Computed values

formula	space group	method	highest nuclear quadrupole resonance frequency of ⁵¹V [MHz]
Ru2WVTa4	I4/mmm	r2SCAN+rVV10	0.79